First-principles data

With LAK, we obtain for the Mn-Co-Ga compound Mn2CoGa [F-43m] (remark: doubtful: the run may have ended in a false, metastable or unconverged electronic or spin state) a magnetic moment of 8.25 μB per formula unit.
With DFT-r2SCAN, we obtain for the Zr-Cu-Bi compound Zr5CuBi3 [P63/mcm] a magnetic moment per formula unit of 0.00 μB.
Calculations on tetragonal rutile VO2 with DFT-PBEsol yield a total spin moment of 0.99 μB per formula unit.
Calculations on Ni2Pd4Pt3 [I4/mmm] with DFT-r2SCAN yield a total magnetic moment of 4.67 μB per formula unit.
With DFT-r2SCAN, we obtain for the Mo-Ru compound MoRu [Pm-3m] (remark: another spin order may be lower) a total magnetic moment of 1.30 μB per formula unit.
With r2SCAN+rVV10, we obtain for the zirconium nickel tin germanide Zr4Ni4SnGe3 [P-43m] a total magnetic moment per formula unit of 0.00 Bohr magnetons.
With HSEsol, we obtain for Ni2SiO4 [Fd-3m] (remark: other calculations of this phase find no net moment) a total magnetization of 4.00 μB per formula unit.
Calculations on HoRh [Pm-3m] with BEEF-vdW (remark: 4f moments left out) yield a total spin moment of 0.00 μB per formula unit.
With DFT-r2SCAN, we obtain for PrCo2Ni3 [Pmma] (remark: 4f moments left out) a total spin moment of 4.32 μB per formula unit.
Calculations on the manganese tungsten oxide MnWO4 [P2/c] with DFT-PBE (remark: in its own antiferromagnetic order) yield a net moment of 0.00 μB/formula unit.
Calculations on the Sc-Hf-Ni compound ScHfNi2 [Fm-3m] with DFT-r2SCAN yield a net magnetic moment of 0.00 μB/formula unit.
Calculations on the iron germanide FeGe [C2/m] with DFT-r2SCAN yield a magnetic moment per formula unit of 2.27 μB.
Calculations on the Lu-Co compound LuCo [R-3m] with DFT-HSE06 (remark: another spin order may be lower) yield a magnetic moment of 1.61 μB per formula unit.
Calculations on the lithium barium mercury antimonide Li2BaHgSb2 [P3m1] with DFT-r2SCAN yield a total magnetic moment of 0.00 μB/formula unit.
With DFT-r2SCAN, we obtain for Ce4CNH2 [P2/m] a magnetic moment of 0.00 μB per formula unit.
With DFT-r2SCAN, we obtain for LuRh2Sb [Fm-3m] a magnetic moment of 0.00 μB per formula unit.